DFT results

orthorhombic Y2Ti3O9 in Pnma, no. 62 by HSE06, with a core hole → HSE06 site-to-site O 1s BE range (max − min) 0.32 eV